Calculated properties

Within r2SCAN, quasi-harmonic to first order, LiTaTeO6 [R3] is found to have an axial thermal expansivity (1/c)(dc/dT) at 300 K from the r2SCAN meta-GGA of 0.7 10⁻⁶/K.